lithium bifluoride (No. 166)
functional: N12
unit cell volume (hexagonal axes): 98.91 Å³
number of atoms in the cell: 12
volume per atom: 8.243 Å³

CoMn (R-3m)
functional: r2SCAN
volume of the unit cell (hexagonal axes): 122.0 Å³
number of formula units Z: 6